Compound & Space group & System & Method & Remark & Result \\
\hline
Cu3Pd4V & Pmma & neutral Pd_V, 32-atom supercell, referenced to the pure elements & r2SCAN & doubtful: the cells may be in different spin or electronic states, so their differences needn't come from the stated change & formation energy E_f -0.26 eV \\
TiSnS2 & P63/mmc & - & r2SCAN & - & atomic volume 21.1 Å³ per atom \\